Task: estimate the r²SCANh result for CaV2O6 [C2/m].
Answer: net moment per formula unit 0.00 μB

Task: estimate the DFT (PBEsol) result for BaNiAs [P63/mmc].
Answer: net moment per formula unit 0.00 μB

Task: estimate the DFT (r2SCAN) result for Al$_{4}$Fe$_{7}$Ge$_{6}$ [Im$\bar{3}$m, no. 229].
Answer: net moment per formula unit 9.61 μB

Task: estimate the r²SCAN+D4 result for Pt$_{3}$Te [I4/mmm, no. 139].
Answer: net moment per formula unit 0.00 μB

Task: estimate the PBE+U result for Ag$_{4}$Gd$_{3}$Ge [I4/mcm, no. 140] (remark: another spin order may be lower).
Answer: net moment per formula unit 22.17 μB

Q: What does DFT (r2SCAN) give for In$_{3}$Cd$_{8}$MgAg$_{4}$Se$_{15}$I [Pm, no. 6]?
A: The net moment per formula unit is 0.00 μB.

Task: estimate the HSEsol result for cooperite (platinum monosulfide).
Answer: net moment per formula unit 0.00 μB

Q: What does DFT (PBEsol) give for Al$_{4}$CoIr$_{2}$ [P4/mmm, no. 123]?
A: The net moment per formula unit is 0.44 μB.

Task: estimate the rMS-RPBEl result for NiCaO$_{2}$ [P4/mmm, no. 123].
Answer: net moment per formula unit 0.21 μB

Task: estimate the HSE06+D3 result for BiTeCl [P63mc].
Answer: net moment per formula unit 0.00 μB

Task: estimate the hybrid DFT (HSE06) result for Sr$_{3}$BaO$_{4}$ [Pm$\bar{3}$m, no. 221].
Answer: net moment per formula unit 0.00 μB

Task: estimate the DFT (r2SCAN) result for trinickel tetraselenide (Ni$_{3}$Se$_{4}$) [Fd$\bar{3}$m, no. 227].
Answer: net moment per formula unit 0.43 μB